Experimentally, SrY2S4 (Th3P4 type, I-43d) has a density of 4.2 g/cm³ (pycnometer). When SrY$_{2}$S$_{4}$ [Cmcm] is calculated with r2SCAN+rVV10, the shear modulus is 35.4 GPa, the modulus of elasticity is 90.8 GPa, the ν is 0.28, the ρ is 3.81 g/cm³, the bulk modulus is 69.1 GPa and the A$_{U}$ is 0.38.

We ran r2SCAN on La$_{3}$Ir$_{2}$CuIn$_{3}$ [P-62m] and found that its shear modulus is 34.0 GPa, its modulus of elasticity is 90.7 GPa, its ν is 0.33, its ρ is 9.65 g/cm³, its bulk modulus is 89.2 GPa and its A$_{U}$ is 0.45.